DFT results

Task: estimate the r2SCAN meta-GGA result for Sr₂RhPdIn₄ in #38.
Answer: absorption cross section per unit volume of a small sphere in water from 400 to 700 nm 21 μm²/μm³ and absorption cross section per unit volume of a small sphere in water from 700 to 1350 nm 6.4 μm²/μm³